Simulation summary

Calculations on Ag5Cr (Cmmm) with PBEsol yield a cell volume V (12 atoms) of 197.9 Å³ and a volume per atom of 16.49 Å³. With r2SCAN, we obtain for rock-salt scandium nitride (Fm-3m) a cell volume V (Z = 4) of 91.00 Å³. With r2SCAN, we obtain for Ta2Re2Co3 (P6/mmm) a cell volume V (7 atoms) of 96.39 Å³. Calculations on Mg4SiSn (P4/mmm) with rMS-RPBEl yield a cell volume V of 144.4 Å³, a number of formula units Z of 1 and a volume per atom of 24.07 Å³.